monoclinic Na₄P₂S₆ (space group C2/m, #12)
functional: DFT-r2SCAN
conventional cell volume (Z = 2): 544.1 Å³

Ba4Cu2P3Cl3 (space group C2/m)
functional: SevenNet-l3i5 (machine-learned potential)
remark: doubtful: it relaxed to a cell whose proportions differ from the given one's by over 8%
conventional cell volume: 750.4 Å³
number of formula units Z: 2
volume per atom: 31.26 Å³

monoclinic Cd₂Zn₄SOTe₄ (space group C2, #5)
functional: DFT-r2SCAN
conventional cell volume: 610.0 Å³
number of formula units Z: 2
volume per atom: 25.42 Å³

trigonal LaNi₃Sb₂O₁₂ (space group P3̄, #147)
functional: DFT-r2SCAN
conventional cell volume (18 atoms): 204.5 Å³

monoclinic Na₂H(BH₄) (space group Cm, #8)
functional: DFT-r2SCAN
conventional cell volume: 172.6 Å³
number of formula units Z: 2
volume per atom: 10.79 Å³

ZnIn2SiN4 (space group P21/c)
functional: DFT-r2SCAN
conventional cell volume: 415.4 Å³
number of atoms in the cell: 32
volume per atom: 12.98 Å³

monoclinic Ca₂Rh₃Ir₃B₄ (space group P2/m, #10)
functional: DFT-r2SCAN
conventional cell volume: 157.7 Å³
number of atoms in the cell: 12

cubic BaRaCaTeO₆ (space group F4̄3m, #216)
functional: vdW-DF2
conventional cell volume: 653.3 Å³
number of atoms in the cell: 40
volume per atom: 16.33 Å³

B19′ NiTi
functional: DFT-PBEsol
conventional cell volume: 52.98 Å³
number of atoms in the cell: 4

Rb3VTe2Se2 (space group Fmm2)
functional: r²SCAN+rVV10
conventional cell volume: 1204 Å³
number of atoms in the cell: 32

GeSiC (space group Imm2)
functional: DFT-PBEsol
conventional cell volume: 170.7 Å³
number of formula units Z: 4
volume per atom: 14.22 Å³

alpha-Ge
functional: DFT-PBE
conventional cell volume (8 atoms): 191.7 Å³
volume per atom: 23.97 Å³

CaRe4B4 (space group P42/n)
functional: DFT-PBEsol
conventional cell volume (18 atoms): 227.5 Å³

trigonal W₂Ru₇Co (space group P3m1, #156)
functional: DFT-HSE06
conventional cell volume: 137.1 Å³
number of formula units Z: 1
volume per atom: 13.71 Å³

monoclinic Ba₂SiSe₃S (space group P2₁/m, #11)
functional: r²SCAN+rVV10
conventional cell volume (Z = 2): 409.8 Å³
volume per atom: 29.27 Å³

hcp Mg (space group P63/mmc)
functional: MEAM (force field)
conventional cell volume: 46.35 Å³
number of atoms in the cell: 2
volume per atom: 23.17 Å³

rhombohedral Nb₂PtCo₃ (space group R3̄m, #166)
functional: DFT-r2SCAN
conventional cell volume (hexagonal axes, 18 atoms): 241.9 Å³
volume per atom: 13.44 Å³

tetragonal Y₂Se₂Te (space group I4̄m2, #119)
functional: PET-MAD-S 1.6+D3(BJ) (machine-learned potential)
conventional cell volume: 335.9 Å³
number of formula units Z: 2

tetragonal ordered Ba₀.₅Sr₄Ca₀.₅Be₂TiN₆ (space group P4/nmm, #129)
functional: DFT-r2SCAN
conventional cell volume: 927.4 Å³
number of atoms in the cell: 56

FePt3 (space group P63/mmc)
functional: MACE-MPA-0 (machine-learned potential)
conventional cell volume: 119.4 Å³
number of atoms in the cell: 8
volume per atom: 14.92 Å³

tetragonal BaAgO₂ (space group P4/mmm, #123)
functional: DFT-PBEsol
conventional cell volume (4 atoms): 65.05 Å³

cubic ZrNi₂ (space group Fd3̄m, #227)
functional: DFT-r2SCAN
conventional cell volume: 330.5 Å³
number of formula units Z: 8

K2SrSn4 (space group C2/c)
functional: DFT-r2SCAN
conventional cell volume (28 atoms): 958.4 Å³

cubic Hf₃N₄ (space group I4̄3d, #220)
functional: revTPSS
conventional cell volume: 297.9 Å³
number of formula units Z: 4

trigonal MgZn₃S₄ (space group P3m1, #156)
functional: DFT-PBEsol
conventional cell volume: 160.1 Å³
number of formula units Z: 1

AlSb (space group F-43m)
functional: DFT-PBE
conventional cell volume (Z = 4): 242.0 Å³

In2PAs (space group P3m1)
functional: DFT (LDA)
conventional cell volume: 103.3 Å³
number of atoms in the cell: 4
volume per atom: 25.84 Å³

orthorhombic TaOS (space group Cmmm, #65)
functional: CHGNet 0.3.0 (machine-learned potential)
conventional cell volume: 184.9 Å³
number of formula units Z: 4

rhombohedral Ti₃Mo₃PdAl (space group R3, #146)
functional: r²SCAN+D3(BJ)
conventional cell volume (hexagonal axes, 24 atoms): 367.9 Å³

trigonal W₃Se₄Te₂ (space group P3̄m1, #164)
functional: vdW-DF2
conventional cell volume (9 atoms): 231.2 Å³
volume per atom: 25.69 Å³

SnTiO3 (space group R-3c)
functional: SevenNet-l3i5 (machine-learned potential)
conventional cell volume (hexagonal axes): 367.9 Å³
number of formula units Z: 6

tetragonal YRuSi (space group P4/nmm, #129)
functional: DFT-r2SCAN
conventional cell volume: 115.0 Å³
number of formula units Z: 2